crystal	space group	method	result
Cu2HgSnSTe2Se	Cm	DFT (r2SCAN)	conventional cell volume 424.5 Å³; number of atoms in the cell 16
AlB3Sb4	Pmm2	r2SCAN+D3(BJ)	conventional cell volume 203.0 Å³; number of atoms in the cell 8
SrCuO2	Cmcm	PET-MAD-S 1.6 (machine-learned potential)	conventional cell volume (16 atoms) 228.1 Å³
ordered CdSe0.5Te0.5	R-3m	SevenNet-0 (machine-learned potential)	conventional cell volume (hexagonal axes) 316.2 Å³; number of atoms in the cell 12; volume per atom 26.35 Å³
Cu2ZrO3	P-1	DFT (r2SCAN)	conventional cell volume (72 atoms) 808.6 Å³; volume per atom 11.23 Å³
GaAlAs2	Pmm2	DFT-PBEsol	conventional cell volume 273.0 Å³; number of formula units Z 3; volume per atom 22.75 Å³
Sn2SeS	C2/m	DFT-PBEsol	conventional cell volume 199.6 Å³; number of formula units Z 2
RbSnInCl6	P312	PET-MAD-S 1.6 (machine-learned potential)	conventional cell volume 305.2 Å³; number of atoms in the cell 9; volume per atom 33.92 Å³